compound & symmetry & system & theory & remark & result \\
\hline
Sb2S3 & No. 14 & - & PET-OMat-S+D3(BJ) (machine-learned potential) & doubtful: it relaxed to a cell whose proportions differ from the given one's by over 8% & minimum optical phonon frequency ω_min at the Γ point (imaginary modes negative) 27.22 1/cm \\
Sc6CP2S3 & No. 12 & - & r2SCAN & - & n(Sc 3d) per atom summed over filled states 1.8; occupied Sc 3d band centre relative to EF -3.50 eV; n(C 2p) per atom summed over filled states 3.5; occupied C 2p band centre relative to EF -2.47 eV; n(P 3p) per atom summed over filled states 4.1; occupied P 3p band centre relative to EF -3.43 eV \\
VBO4 & No. 82 & - & r2SCAN & - & band center of the strongest IR absorption 794 1/cm; band strength A of the most intense IR absorption 5526 km/mol; total intensity of the IR-active modes 10618 km/mol; maximum polar LO phonon wavenumber 1129 1/cm \\
Cs2GeSi & No. 15 & - & r²SCAN+rVV10 & - & net magnetic moment μ 0.00 μB per atom \\
Rb2Ag2NpSe4 & No. 12 & - & r²SCAN+rVV10 shifted to the HSE06 gap & - & calculated blueshift of the absorption onset from the bandgap 0.30 eV; photon energy hν at the 10 per micron onset of direct absorption 2.31 eV; coefficient of direct absorption for 589 nm light 4.6 per μm; ideal solar cell efficiency η (thickness L = 0.5 μm, direct absorption) 23.8 % \\
Pb4STe3 & No. 12 & (100) surface, 21.8 Å film & PBEsol & - & surface ionization potential (IP) 5.12 eV \\
Ca2Pd & No. 140 & - & r2SCAN & - & magnitude of e²qQ/h at the Pd site 144 MHz; frequency of the uppermost Pd NQR line 43.1 MHz \\
La3Mo4O16F & P-1 & O vacancy, site 2i at 0.45 0.83 0.0 & HSE06 & further charges may be stable & ε(2+/+) − Ev 3.45 eV; Ec − ε(2+/+) 1.64 eV; ε(+/0) − Ev 3.73 eV; Ec − ε(+/0) 1.36 eV \\
HfTi2VO8 & Cm & - & PBEsol+DMFT & - & maximum long-time d-shell magnetic moment in the paramagnetic phase 0.963 Bohr magnetons; maximum equal-time d-shell moment 1.560 Bohr magnetons \\
Ti4AlCN2 & P63/mmc & - & r2SCAN & - & Vzz(N) 0.08 ×10²¹ V/m²; asymmetry parameter of the electric field gradient at N 0.00; magnitude of e²qQ/h at the N site 0.039 MHz; frequency of the uppermost N NQR line 0.029 MHz \\
SrZrO3/SrxCa1−xHfO3 (x = 0.5) heterostructure, coherently strained to (001)-oriented LaSc0.75In0.25O3 & - & - & a dielectric-dependent hybrid + spin-orbit coupling & - & valence band offset ΔEv (positive if lower in Sr0.5Ca0.5HfO3) -0.059 eV; calculated bandgap of SrZrO3 5.913 eV; calculated bandgap of Sr0.5Ca0.5HfO3 6.487 eV \\
AgMn2S4 & No. 10 & - & r2SCAN & - & mean Bader effective charge QB of Ag 0.55 e; mean Bader effective charge QB of Mn 1.35 e; mean Bader effective charge QB of S -0.81 e \\
Ca4PdZn & P4/mmm & - & PET-OMat-S (machine-learned potential) & - & polycrystalline shear modulus in the Voigt-Reuss-Hill approximation 15.13 GPa; aggregate Young's modulus Y (VRH) 38.09 GPa; single-crystal elastic constant C11 55.83 GPa; single-crystal elastic constant C12 14.18 GPa; single-crystal elastic constant C13 16.93 GPa; single-crystal elastic constant C33 34.32 GPa \\
Rh2AuAl8 & No. 12 & - & r2SCAN & - & mean Bader effective charge QB of Au -2.84 e \\
Mg2Pt9Sn & No. 123 & - & r2SCAN & - & volume 15.5 A^3/atom \\
Al on GaAs(001) & - & - & r2SCAN & - & interfacial energy γ 0.614 J/m2 \\